Calculated properties

- CaZnGe in #194: r2SCAN cell volume (6 atoms) 130.1 Å³
- Ru₂MnSn in #139: r2SCAN cell volume 239.4 Å³, number of atoms in the cell 16, volume per atom 14.96 Å³
- Li4Nb2O5 in Pmm2: r2SCAN cell volume 114.2 Å³, number of atoms in the cell 11
- hexagonal OsB₂: HSE06+D3 cell volume 52.32 Å³, number of formula units Z 2
- MgAlSe₂I in #10: PBEsol cell volume (5 atoms) 135.0 Å³
- Pd₄CuAl₃ in #123: PET-MAD-S 1.6 (machine-learned potential) cell volume (Z = 1) 111.5 Å³, volume per atom 13.94 Å³
- V₂CrRh₅ in #44: PET-OMat-S (machine-learned potential) cell volume 434.8 Å³, number of formula units Z 4
- Bi3SbTe6 in R3m: PBE+D3(BJ) cell volume (hexagonal axes, 30 atoms) 992.4 Å³